First-principles data

| crystal | space group | experimental value | theory | remark | result |
|---|---|---|---|---|---|
| EuYSi₄N₇ | P6₃mc | - | DFT-HSE06 | - | ε_inf 4.79; optical index n 2.19; birefringence δ 0.002; sub-bandgap reflectance 0.139; high-frequency polarizability α∞ 20.4 Å³ per formula unit |
| calcium polonide | Fm3̄m | - | r2SCAN and r2SCAN+rVV10 | - | ε_inf 6.84; ionic dielectric constant 5.41; optical index n 2.62; birefringence δ 0.000; sub-bandgap reflectance 0.200; high-frequency polarizability α∞ 10.8 Å³ per formula unit |
| Ca₄RuO₆ | R3̄c | - | DFT-HSE06 | - | ε_inf 4.22; optical index n 2.05; birefringence δ 0.051; sub-bandgap reflectance 0.119; high-frequency polarizability α∞ 17.3 Å³ per formula unit |
| Ba₃Dy₂O₅Cl₂ | I4/mmm | - | DFT-r2SCAN | has imaginary modes | ε_inf 3.64; optical index n 1.91; birefringence δ 0.023; sub-bandgap reflectance 0.097; high-frequency polarizability α∞ 27.2 Å³ per formula unit; wavenumber of the highest-lying longitudinal polar phonon 726 1/cm |
| Te₂SO₇ | Pmn2₁ | - | DFT-HSE06 | - | ε_inf 3.89; optical index n 1.97; birefringence δ 0.077; sub-bandgap reflectance 0.107; high-frequency polarizability α∞ 16.0 Å³ per formula unit |
| TbCOB | Cm | - | DFT-HSE06 | - | ε_inf 2.90; optical index n 1.70; birefringence δ 0.037; sub-bandgap reflectance 0.067; high-frequency polarizability α∞ 20.6 Å³ per formula unit |
| AgZn2GaSe4 | I-4 | - | r2SCANh | - | ε_inf 6.62; frequency of the softest optical mode at the Brillouin-zone center 51 1/cm; highest phonon frequency at Γ with the non-analytical term correction 267 1/cm |
| Ca₂LaTaO₆ | Pc | - | DFT-HSE06 | - | ε_inf 3.87; optical index n 1.97; birefringence δ 0.037; sub-bandgap reflectance 0.106; high-frequency polarizability α∞ 15.9 Å³ per formula unit |
| Sr₂(SO₃)(SO₄) | Cm | - | DFT-r2SCAN | - | ε_inf 2.63; ionic dielectric constant 4.13; optical index n 1.62; birefringence δ 0.064; sub-bandgap reflectance 0.056; high-frequency polarizability α∞ 13.8 Å³ per formula unit |
| Sr2InAlS5 | Cmc21 | - | DFT-HSE06 | - | ε_inf 5.05; optical index n 2.25; birefringence δ 0.081; sub-bandgap reflectance 0.148; high-frequency polarizability α∞ 28.8 Å³ per formula unit |
| disodium oxide | Fm3̄m | - | DFT-r2SCAN | - | ε_inf 2.85; ionic dielectric constant 3.61; optical index n 1.69; birefringence δ 0.000; sub-bandgap reflectance 0.066; high-frequency polarizability α∞ 3.78 Å³ per formula unit |
| Rb₂Se₂ | P6̄2m | - | r2SCAN and r2SCAN+rVV10 | - | ε_inf 3.29; ionic dielectric constant 2.08; optical index n 1.81; birefringence δ 0.282; sub-bandgap reflectance 0.084; high-frequency polarizability α∞ 15.8 Å³ per formula unit |
| LiSiB6 | Cmce | - | DFT-HSE06 | - | ε_inf 7.46; optical index n 2.73; birefringence δ 0.048; sub-bandgap reflectance 0.215; high-frequency polarizability α∞ 11.5 Å³ per formula unit |
| LuBiO₃ | R3c | - | DFT-HSE06 | - | ε_inf 4.71; optical index n 2.17; birefringence δ 0.029; sub-bandgap reflectance 0.136; high-frequency polarizability α∞ 10.1 Å³ per formula unit |
| potassium cuprate(III) | Cmcm | - | DFT-HSE06 | - | ε_inf 3.49; optical index n 1.87; birefringence δ 0.903; sub-bandgap reflectance 0.092; high-frequency polarizability α∞ 7.48 Å³ per formula unit |
| Ba₂TiSe₂S₂ | I4/mmm | - | DFT-HSE06 | - | ε_inf 8.76; optical index n 2.96; birefringence δ 0.340; sub-bandgap reflectance 0.245; high-frequency polarizability α∞ 32.0 Å³ per formula unit |
| CaCoTeO6 | C2 | - | DFT-HSE06 | - | ε_inf 4.34; optical index n 2.08; birefringence δ 0.450; sub-bandgap reflectance 0.123; high-frequency polarizability α∞ 13.8 Å³ per formula unit |
| Gd2SCl4 | C2/c | - | r2SCAN and HSE06 | - | ε_inf 4.14; ionic dielectric constant 8.64; optical index n 2.03; birefringence δ 0.073; sub-bandgap reflectance 0.116; high-frequency polarizability α∞ 20.4 Å³ per formula unit |
| dipotassium trisulfide | Cmc2₁ | - | DFT-HSE06 | - | ε_inf 3.62; optical index n 1.90; birefringence δ 0.344; sub-bandgap reflectance 0.097; high-frequency polarizability α∞ 14.6 Å³ per formula unit |
| CoSi(BO₃)₂ | R3̄ | - | DFT-HSE06 | - | ε_inf 3.28; optical index n 1.81; birefringence δ 0.083; sub-bandgap reflectance 0.083; high-frequency polarizability α∞ 8.48 Å³ per formula unit |
| BaGd₂Si₃O₁₀ | P2₁/m | - | DFT-HSE06 | - | ε_inf 3.00; optical index n 1.73; birefringence δ 0.026; sub-bandgap reflectance 0.072; high-frequency polarizability α∞ 21.2 Å³ per formula unit |
| YGaIrO6 | P-31c | - | r2SCAN and HSE06 | - | ε_inf 6.04; ionic dielectric constant 15.2; optical index n 2.46; birefringence δ 0.288; sub-bandgap reflectance 0.178; high-frequency polarizability α∞ 16.3 Å³ per formula unit |
| molybdic oxide | P1̄ | MoO3 (Pnma): electronic permittivity = 5.7, refractive index = 2.3 | DFT-HSE06 | - | ε_inf 4.97; optical index n 2.23; birefringence δ 0.343; sub-bandgap reflectance 0.145; high-frequency polarizability α∞ 7.27 Å³ per formula unit |
| LuCuO₂ | P6₃/mmc | - | DFT-HSE06 | - | ε_inf 4.19; optical index n 2.05; birefringence δ 0.150; sub-bandgap reflectance 0.118; high-frequency polarizability α∞ 7.12 Å³ per formula unit |
| BaV₄O₉ | P2/c | - | r2SCAN+U and PBEsol+U | - | ε_inf 5.77; ionic dielectric constant 12.3; optical index n 2.40; birefringence δ 0.477; sub-bandgap reflectance 0.170; high-frequency polarizability α∞ 24.7 Å³ per formula unit |
| KMn(CO₃)F | P6̄c2 | - | DFT-HSE06 | - | ε_inf 2.40; optical index n 1.55; birefringence δ 0.116; sub-bandgap reflectance 0.046; high-frequency polarizability α∞ 7.28 Å³ per formula unit |
| AgFe₂F₈ | C2/m | - | r2SCAN+U and HSE06 | - | ε_inf 3.01; ionic dielectric constant 5.71; optical index n 1.74; birefringence δ 0.244; sub-bandgap reflectance 0.072; high-frequency polarizability α∞ 13.1 Å³ per formula unit |
| ZrSnO4 | C2/c | - | DFT-r2SCAN | - | ε_inf 4.70; ionic dielectric constant 16.8; optical index n 2.17; birefringence δ 0.097; sub-bandgap reflectance 0.136; high-frequency polarizability α∞ 9.07 Å³ per formula unit |
| hafnium zirconate | P4/nbm | - | DFT-HSE06 | - | ε_inf 4.64; optical index n 2.15; birefringence δ 0.041; sub-bandgap reflectance 0.134; high-frequency polarizability α∞ 8.68 Å³ per formula unit |
| AgTaO3 | R-3c | - | r2SCANh | - | ε_inf 5.46; frequency of the softest optical mode at the Brillouin-zone center 48 1/cm; highest phonon frequency at Γ with the non-analytical term correction 945 1/cm |
| V₃MoO₆ | R3 | - | PBEsol+U | - | ε_inf 7.86; ionic dielectric constant 9.08; optical index n 2.80; birefringence δ 0.030; sub-bandgap reflectance 0.225; high-frequency polarizability α∞ 17.4 Å³ per formula unit |
| wurtzite aluminium nitride | - | electronic permittivity = 4.6 | DFT-r2SCAN | - | ε_inf 4.18 |